Simulation summary

With r2SCAN+rVV10, we obtain for InSe (space group #59) a T_vis of a 10 nm film of 41 %, a spectral width of the hyperbolic regime of 0.66 eV and a mean interband ε″ (800–2500 nm) of 0.70.
With r2SCAN+rVV10, we obtain for PdSrSb (space group #187) a T_vis of a 10 nm film of 46 %, a spectral width of the hyperbolic regime of 0.50 eV and a mean interband ε″ (800–2500 nm) of 7.9.